Q: What does PBEsol give for ScCoAl4Si (space group P4/mmm)?
A: The magnetic moment per atom is 0.00 Bohr magnetons per atom.

Q: What does PBE give for LaCuO2 (space group No. 205)?
A: The magnetic moment per atom is 0.00 Bohr magnetons per atom.

Task: estimate the r2SCAN+rVV10 result for SrSO4 (space group P21/c).
Answer: magnetic moment per atom 0.00 Bohr magnetons per atom

Task: estimate the r2SCAN+rVV10 result for ZrGe (space group Fm-3m).
Answer: magnetic moment per atom 0.00 Bohr magnetons per atom